First-principles data

crystal; symmetry; functional; result
RaAg6F12; R-3m; r2SCAN shifted to the HSE06 gap; "refractive index extrapolated to infinite wavelength 4.20; electronic dielectric constant 17.7; Δn (long-wavelength limit) 3.383; Δn at 589 nm 1.231; photon energy at which the direct absorption coefficient reaches 1 μm⁻¹ 0.79 eV; calculated energy difference ΔE (absorption onset minus band gap) 0.06 eV"
SrCdBiF; P4/nmm; r2SCAN shifted to the HSE06 gap with spin–orbit coupling; "refractive index extrapolated to infinite wavelength 3.39; electronic dielectric constant 11.5; refractive index at 589 nm 3.94; Δn (long-wavelength limit) 0.429; Δn at 589 nm 0.529; photon energy at which the direct absorption coefficient reaches 1 μm⁻¹ 0.62 eV"
Sr2UVO6; P21/c; r2SCAN+U shifted to the HSE06 gap; "refractive index extrapolated to infinite wavelength 2.05; electronic dielectric constant 4.21; refractive index at 589 nm 2.11; Δn (long-wavelength limit) 0.019; Δn at 589 nm 0.018; Abbe number 25"
AuSBr; P2₁/c; r2SCAN+rVV10 shifted to the HSE06 gap; "refractive index extrapolated to infinite wavelength 3.02; electronic dielectric constant 9.14; refractive index at 589 nm 4.25; Δn (long-wavelength limit) 0.751; Δn at 589 nm 1.579; photon energy at which the direct absorption coefficient reaches 1 μm⁻¹ 1.97 eV"
LiVPO4; Cmcm; r2SCAN+U shifted to the HSE06 gap; "refractive index extrapolated to infinite wavelength 1.73; electronic dielectric constant 2.99; refractive index at 589 nm 1.75; Δn (long-wavelength limit) 0.046; Δn at 589 nm 0.051; Abbe number 58"
LiBr3; R-3m; r2SCAN+rVV10 shifted to the HSE06 gap; "refractive index extrapolated to infinite wavelength 2.25; electronic dielectric constant 5.06; refractive index at 589 nm 2.49; Δn (long-wavelength limit) 1.363; Δn at 589 nm 1.799; photon energy at which the direct absorption coefficient reaches 1 μm⁻¹ 2.58 eV"
RbKBi₂S₄; C2; r2SCAN shifted to the HSE06 gap with spin–orbit coupling; "refractive index extrapolated to infinite wavelength 2.47; electronic dielectric constant 6.12; refractive index at 589 nm 2.87; Δn (long-wavelength limit) 0.482; Δn at 589 nm 0.801; photon energy at which the direct absorption coefficient reaches 1 μm⁻¹ 2.17 eV"
CsCr(CO₃)₂; R3̄; r2SCAN+U shifted to the HSE06 gap; "refractive index extrapolated to infinite wavelength 1.71; electronic dielectric constant 2.94; refractive index at 589 nm 1.74; Δn (long-wavelength limit) 0.194; Δn at 589 nm 0.211; Abbe number 36"
barium cobalt arsenate (BaCo₂(AsO₄)₂); P1̄; r2SCAN+U shifted to the HSE06 gap; "refractive index extrapolated to infinite wavelength 1.82; electronic dielectric constant 3.30; refractive index at 589 nm 1.84; Δn (long-wavelength limit) 0.026; Δn at 589 nm 0.028; Abbe number 40"
LaAcNb₂O₈; I4̄; r2SCAN shifted to the HSE06 gap; "refractive index extrapolated to infinite wavelength 2.03; electronic dielectric constant 4.12; refractive index at 589 nm 2.07; Δn (long-wavelength limit) 0.053; Δn at 589 nm 0.057; Abbe number 39"
strontium pyroantimonate (Sr₂Sb₂O₇); Imma; r2SCAN shifted to the HSE06 gap; "refractive index extrapolated to infinite wavelength 1.87; electronic dielectric constant 3.48; refractive index at 589 nm 1.90; Δn (long-wavelength limit) 0.018; Δn at 589 nm 0.019; Abbe number 38"
C₄H₄Al₂Br₆N₂; P2₁/c; r2SCAN+rVV10 shifted to the HSE06 gap; "refractive index extrapolated to infinite wavelength 1.76; electronic dielectric constant 3.09; refractive index at 589 nm 1.81; Δn (long-wavelength limit) 0.080; Δn at 589 nm 0.104; Abbe number 18"
CuPdP₂O₇; C2; r2SCAN shifted to the HSE06 gap; "refractive index extrapolated to infinite wavelength 1.84; electronic dielectric constant 3.40; refractive index at 589 nm 1.90; Δn (long-wavelength limit) 0.296; Δn at 589 nm 0.349; Abbe number 19"
sulphuric acid (H₂SO₄); P2₁/c; r2SCAN+rVV10 shifted to the HSE06 gap; "refractive index extrapolated to infinite wavelength 1.56; electronic dielectric constant 2.45; refractive index at 589 nm 1.57; Δn (long-wavelength limit) 0.062; Δn at 589 nm 0.063; Abbe number 90"
Pb₂PuO₅; C2/m; r2SCAN shifted to the HSE06 gap; "refractive index extrapolated to infinite wavelength 2.28; electronic dielectric constant 5.22; refractive index at 589 nm 2.40; Δn (long-wavelength limit) 0.223; Δn at 589 nm 0.244; photon energy at which the direct absorption coefficient reaches 1 μm⁻¹ 2.68 eV"
Li₂PaF₇; C2/c; r2SCAN shifted to the HSE06 gap; "refractive index extrapolated to infinite wavelength 1.58; electronic dielectric constant 2.48; refractive index at 589 nm 1.59; Δn (long-wavelength limit) 0.014; Δn at 589 nm 0.015; Abbe number 51"